First-principles data

compound & symmetry & case & theory & remark & result \\
\hline
NdBr3 & Cmcm & at 600 K & r2SCAN+rVV10 & - & lattice thermal conductivity within one 100 nm grain (a) 1.3 W/(m K); lattice thermal conductivity within one 100 nm grain (b) 0.28 W/(m K); lattice thermal conductivity within one 100 nm grain (c) 1.1 W/(m K) \\
Y2IrGa3 & P63/mmc & - & r2SCAN & - & formation energy -0.82 eV/atom \\
Sr4Zn3In & I4/mmm & - & r2SCAN & - & mean Bader basin volume (Sr) 22.1 Å³; mean Bader basin volume (Zn) 36.8 Å³; mean Bader basin volume (In) 45.2 Å³ \\
sodium thallium nickel fluoride (NaTl$_{2}$Ni$_{2}$F$_{7}$) & I4/mmm & - & r2SCAN+U shifted to the HSE06 gap & - & onset of direct absorption at 1 per μm 4.80 eV; calculated onset above band gap 0.00 eV; onset of direct absorption at 10 per μm 4.88 eV; direct absorption at 589 nm 0.00 per μm; efficiency of an ideal solar cell 0.5 μm thick by direct absorption 0.0 % \\
Sr2YPd4Sb3 & P-4m2 & - & r2SCAN & - & mean interband ε2 from 800 to 2500 nm 21 \\
sodium lithium osmium oxide (Na$_{2}$Li$_{2}$OsO$_{6}$) & P$\bar{3}$1m & - & r2SCAN shifted to the HSE06 gap & - & calculated onset above band gap 0.18 eV; onset of direct absorption at 10 per μm 2.84 eV; direct absorption at 589 nm 0.00 per μm; efficiency of an ideal solar cell 0.5 μm thick by direct absorption 8.8 % \\
intermetallic MgAu$_{2}$Al & P4/mmm & - & r2SCAN & - & reflectance (450 nm) 82 %; reflectance (550 nm) 85 %; reflectance (633 nm) 84 %; reflectance (650 nm) 83 % \\
LiYSeTe & P3m1 & - & PBEsol & - & formation energy -1.48 eV/atom \\
intermetallic Tb$_{2}$Rh$_{3}$Sn$_{5}$ & Cmc2$_{1}$ & (010) facet, terminated by Tb over Sn & r2SCAN & - & work function 3.41 eV \\
SmPS$_{4}$ & I4$_{1}$/acd & at 300 K & r2SCAN & - & cubic forces at classical thermal displacements percent of harmonic 16; four phonon percent of heat carrying phonons scattering 5; tunnelling percent of conductivity 13 \\
intermetallic Nb$_{2}$VPd & P4/mmm & - & r2SCAN & - & plasma frequency 5.21 eV; rms Fermi velocity 3.94 ×10⁵ m/s; resistivity times mean free path 7.80 ×10⁻¹⁶ Ω m²; lowest plasma frequency 5.11 eV; highest plasma frequency 5.25 eV; resistivity times mean free path along best axis 7.50 ×10⁻¹⁶ Ω m² \\
amorphous Zr51Si28Ti16P5 & - & - & r2SCAN & a learned potential made the glass & harmonic heat capacity (500 K) 0.379 J/(g K); harmonic heat capacity (600 K) 0.383 J/(g K) \\
intermetallic Sc$_{3}$Al & P6$_{3}$/mmc & - & r2SCAN & - & bulk modulus 69 GPa \\
strontium calcium copper germanide (SrCaCuGe$_{3}$) & Fmmm & - & r2SCAN & - & interband ε2 (3 eV) 13; interband ε2 (5 eV) 7.3 \\
yttrium nitride (Y$_{4}$N$_{3}$) & R$\bar{3}$m & - & r2SCAN+rVV10 & - & volume 17.2 Å³/atom \\
Hf2ZrNbWC5 & R3m & - & r2SCAN & - & magnetic moment 0.00 μB/atom \\
Hf3Nb2Ga3 & P63/mcm & - & r2SCAN & without LO-TO splitting & highest zone-center phonon 290 cm-1 \\
orthorhombic yttrium trifluoride & Pnma & electrons in the conduction band & PBEsol on HSE06 bands & Along at least one direction, the mobility isn't converged; At their thermal speed the carriers would travel less than 0.5 nm between collisions, so transport in bands, which the calculation assumes, doesn't hold & drift mobility at 300 K (a) 0.32 cm²/(V s); drift mobility at 300 K (b) 1.9 cm²/(V s); drift mobility at 300 K (c) 1.9 cm²/(V s) \\
L12 YPt$_{3}$ & Pm$\bar{3}$m & - & r2SCAN & - & electron phonon coupling lambda 0.28; three lowest branches share of lambda 45 %; superconducting temperature 0.00 K; superconducting temperature anisotropic 0.00 K; Sommerfeld coefficient with phonon enhancement 8.7 mJ/(K² mol of formula units); states of both spins at Fermi level 0.72 per eV per atom \\
titanium tin platinum telluride (TiSnPtTe$_{6}$) & Cm & -3.6% biaxial strain in the (010) plane & PBEsol+DMFT & - & largest lasting moment of a d shell in the paramagnet 0.089 μB; largest instantaneous moment of a d shell 1.575 μB; mass enhancement of the quasiparticles 1.044 \\
Ti$_{6}$GeBi$_{2}$ & P$\bar{6}$2m & - & r2SCAN & - & reflectance (450 nm) 45 %; reflectance (550 nm) 44 %; reflectance (633 nm) 52 %; reflectance (650 nm) 54 % \\
intermetallic Mg$_{2}$Pt$_{5}$Ga & Pbam & neutral Pt monovacancy (VPt), site 2b at 0 0 0.5, Pt-rich & r2SCAN & - & unrelaxed formation energy 1.59 eV; change of net moment 0.0 μB \\
intermetallic ZnInGa$_{6}$ & Pmm2 & - & r2SCAN & - & width of hyperbolic range 0.00 eV; mean interband ε2 from 800 to 2500 nm 24 \\
cesium potassium bromide (CsK$_{2}$Br$_{3}$) & P$\bar{3}$m1 & - & PET-MAD-S 1.6+D3(BJ) (machine-learned potential) & - & elastic constant C44 13.20 GPa; Poisson's ratio (Hill average) 0.273; longitudinal speed of sound in a polycrystal 2.794 km/s; transverse speed of sound in a polycrystal 1.562 km/s; elastic Debye temperature 152.9 K \\